First-principles data

Crystal & Space group & Functional & Remark & Net magnetic moment [μB per atom] \\
\hline
MgPt & P213 & DFT-r2SCAN & - & 0.0 \\
Pb₃InTe₄ & #166 & r²SCAN+rVV10 & - & 0.0 \\
AgAu₃S₂ & #166 & r²SCAN+rVV10 & - & 0.0 \\
LiNiCr₃S₆ & #146 & DFT-r2SCAN & the magnetic order is undecided & 0.1 \\
LuScW₂N₆ & #15 & r²SCAN+rVV10 & - & 0.0 \\
Heusler Pd2TiAl & Fm-3m & DFT-PBE & - & 0.0 \\
CaTiOF4 & P21/c & DFT-r2SCAN & - & 0.0 \\
MgAuScS₃ & #156 & DFT-r2SCAN & - & 0.0 \\